Simulation summary

| compound | space group | method | result |
|---|---|---|---|
| Cs<sub>4</sub>CaMg<sub>3</sub>F<sub>12</sub> (cesium calcium magnesium fluoride) | R-3m | r2SCAN | V<sub>zz</sub>(Ca) 1.13 ×10²¹ V/m²; quadrupole asymmetry parameter for calcium 0.00; Ca quadrupolar coupling constant C<sub>Q</sub> (absolute value) 1.11 MHz; highest NQR transition frequency for Ca 0.238 MHz |
| Ba<sub>4</sub>YNb<sub>3</sub>O<sub>12</sub> (barium yttrium niobium oxide) | Im-3m | r2SCAN | V<sub>zz</sub>(Ba) 2.61 ×10²¹ V/m²; quadrupole asymmetry parameter for barium 0.00; Ba quadrupolar coupling constant C<sub>Q</sub> (absolute value) 14.9 MHz; highest NQR transition frequency for Ba 7.44 MHz; V<sub>zz</sub>(Y) 0.00 ×10²¹ V/m²; V<sub>zz</sub>(Nb) -12.4 ×10²¹ V/m² |